Simulation summary

orthorhombic CaLaPdGa (Amm2, No. 38) by r²SCAN => unit cell volume 207.0 Å³, number of formula units Z 2
trigonal ZnMnTeO6 (P312, No. 149) by r²SCAN => unit cell volume (Z = 1) 96.30 Å³
Ba3ZnSe4 (R-3c) by HSE => unit cell volume (hexagonal axes) 1568 Å³, number of formula units Z 6
rhombohedral InGa3O6 (R3, No. 146) by GFN1-xTB (tight binding) => volume of the unit cell (hexagonal axes) 331.9 Å³, number of formula units Z 3
triclinic LiCu5Mg3Zn4Al4Se16 (P1, No. 1) by r²SCAN => cell volume 733.9 Å³, number of atoms in the cell 33, volume per atom 22.24 Å³
tetragonal Ta3Ru (P4/mmm, No. 123) by PET-OMat-S (machine-learned potential) => unit cell volume (4 atoms) 68.32 Å³
orthorhombic Sr5Ga6O14 (Cmc2_1, No. 36) by HSE => unit-cell volume (Z = 4) 1487 Å³
AuAl (P4/nmm) by PET-OMAD-S (machine-learned potential) => unit-cell volume 65.54 Å³, number of formula units Z 2
cubic SrPdSi (P2_13, No. 198) by GGA-PBEsol => unit cell volume (Z = 4) 271.6 Å³, volume per atom 22.63 Å³
hexagonal BAs (P6_3/mmc, No. 194) by revTPSS => unit cell volume (4 atoms) 48.65 Å³, volume per atom 12.16 Å³
cubic WIr2Al (Fm-3m, No. 225) by GGA-PBEsol => unit cell volume 234.7 Å³, number of atoms in the cell 16
tetragonal V2Co3 (I4/mmm, No. 139) by r²SCAN => volume of the unit cell 114.4 Å³, number of atoms in the cell 10
hexagonal Zr5NiSb3 (P6_3/mcm, No. 193) by r²SCAN => conventional cell volume 372.2 Å³, number of atoms in the cell 18
monoclinic Re4S3Se4Te (Cm, No. 8) by PBE+D3(BJ) => unit cell volume 463.2 Å³, number of formula units Z 2
orthorhombic CrNiAuPd (Pmmm, No. 47) by r²SCAN => volume of the unit cell 57.16 Å³, number of atoms in the cell 4
orthorhombic HfTa2Ge6 (C222, No. 21) by GGA-PBEsol => unit cell volume 292.4 Å³, number of atoms in the cell 18